Simulation summary

According to rVV10, Sn2TiSe6 in C2/m has a cell volume (Z = 2) of 462.8 Å³.